Calculated properties

[r2SCAN meta-GGA] monoclinic Na2Pr4O2Cl9 (space group P21/m), T = 300 K: median free path (heat carriers) = 6.0 nm, median speed (heat carriers) = 1.9 km/s, median lifetime (heat carriers) = 3.2 ps
[r2SCAN shifted to the HSE06 gap] cubic Cs2PbHgF6 (space group Fm-3m): refractive index at long wavelengths = 1.70, electronic permittivity = 2.88, refractive index at 589 nm = 1.74, Abbe number = 23, onset of direct absorption at 1 per μm = 4.29 eV, theoretical onset above band gap = 0.79 eV
[optB86b-vdW] tetragonal HfZrBi (110) surface (space group I4mm), 13.2 Å thick: work function = 4.0 eV
[r2SCAN meta-GGA] orthorhombic ZnHfN2 (space group Pna21): shear modulus = 51 GPa, Young's modulus = 137 GPa